Within r²SCAN, Mg2NiIr (Fm-3m) is found to have a unit cell volume of 227.2 Å³ and a number of formula units Z of 4.
Within LDA, TiZrGe2 (Amm2, no. 38) is found to have a unit cell volume of 134.0 Å³, a number of formula units Z of 2 and a volume per atom of 16.75 Å³.